Computed values

Within r2SCAN, Zr2Pd2P3 (C2/m) is found to have a permittivity at 633 nm (ε1) of 3.3 and a permittivity at 633 nm (ε2) of 19. La3Ni2Ga7 (R-3m, no. 166) was studied in r2SCAN, where its resistivity times mean free path along worst axis equals 19.7 ×10⁻¹⁶ Ω m². SrCaCuGa (Amm2) was studied in r2SCAN, where its formation energy equals -0.27 eV per atom. Within r2SCAN, ScPd2Si3 (C2/m) is found to have a states at the Fermi level per eV per atom of its element (Sc 3d) of 0.80, a states at the Fermi level per eV per atom of its element (Pd 4d) of 0.30 and a states at the Fermi level per eV per atom of its element (Si 3p) of 0.31.